We ran HSE06 on Ca1 O4 P1 Tl1 (P2_1/m) and found that its theoretical band gap is 5.42 eV.
When Mg4Au5Bi (P4/mmm) is calculated with r2SCAN, the states at the Fermi level is 0.29 per eV per atom.
When Hf2Rh3Ir3 (Pmmm) is calculated with r2SCAN, the wavelength (dip in reflectance) is 490 nm and the reflectance (dip in reflectance) is 40 %.
When the (011) H3 K1 O8 S2 surface (P2_1/c) (terminated by H over 2 O and H) is calculated with r2SCAN, the surface energy is 0.14 J/m².